At the r2SCAN level, Sn₄Cu₈Sr₃ (#186) shows a plasma frequency ωp of 2.06 eV, a root-mean-square Fermi velocity of 3.02 ×10⁵ m/s, a resistivity–mean free path product (ρλ) of 38.9 ×10⁻¹⁶ Ω m², a smallest intraband plasma frequency of 1.89 eV, a highest plasma frequency ωp in any direction of 2.13 eV and a resistivity–mean free path product along the best axis of 37.5 ×10⁻¹⁶ Ω m².

According to r2SCAN+rVV10, the (001) facet of ScGe₃Te₆ (#2) has a valence band maximum below the vacuum level of 5.30 eV.

At the r2SCAN+U level, SmCrO3 (Pnma) (remark: 4f moments left out) shows a spin magnetic moment of Cr of 2.38 μ_B.

At the r2SCAN+rVV10 level, the (2-1-12) surface of InNbBr6 (P312) shows an E_surf of 0.17 J/m2.

According to HSE06, Sr3In2As4 (C2/m) has a calculated band-gap energy of 0.70 eV.

According to r2SCAN, CoCu (R-3m) has a largest sphere-integrated spin magnetic moment of 1.90 μ_B.

At the r2SCAN+U level, CsAcCoO4 (P21/m) shows a hull distance of 74 meV per atom, a D_calc of 5.65 g/cc and an E_form (SOC) of -2.115 eV atom⁻¹.

At the PBEsol+DMFT level, Nb2CrFe3 (P63/mmc) (+1.2% uniaxial strain along [0001]) shows a largest local d moment surviving at long times in the paramagnet of 0.506 μ_B, a largest instantaneous d-shell magnetic moment of 2.027 μ_B and a quasiparticle mass renormalization of 1.495.

According to r2SCAN+U, In11VMo12O48 (Cmmm) has a D_calc of 6.25 g/cc and a formation energy with respect to competing phases of 14 meV per atom.

According to r2SCAN, 99Ru Mössbauer spectroscopy of GaRuNiHf (#216) has an isomeric shift of ruthenium referred to Ru metal of -0.25 mm/s and a signed quadrupole coupling constant (QCC) of Ru of 0.00 mm/s.

According to r2SCAN+rVV10, InLi₂SbBr₆ (#148) has a me* in the ab plane of 0.80 m_0 and an effective mass of electrons along the crystallographic c axis of 0.64 m_0.

At the r2SCAN level, the (100) facet of Hf₄Se (#122) shows an E_surf of 1.92 J/m2.

At the r2SCAN level, Cu₄PdSr₂Sb₃ (#115) shows a strontium electric field gradient (Vzz) of 0.99 ×10²¹ V/m², a Sr quadrupolar asymmetry parameter ηQ of 0.13, a Sr quadrupolar coupling magnitude of 7.32 MHz, a position of the highest-frequency peak in the strontium NQR spectrum of 1.22 MHz, a palladium electric field gradient (Vzz) of 7.35 ×10²¹ V/m² and a Pd quadrupolar asymmetry parameter ηQ of 0.00.

At the r2SCAN+rVV10 level, C₁₉H₁₇BrO₂ (#2) shows a calculated lowest direct bandgap of 3.48 eV.

According to r2SCAN, Fe₉Ta₇Sb₈ (#216) has a formation energy from the elements of -0.11 eV atom⁻¹.

At the r2SCAN level, BaPd5Bi3 (Cmcm) shows a resistivity–mean free path product along the worst axis of 38.1 ×10⁻¹⁶ Ω m².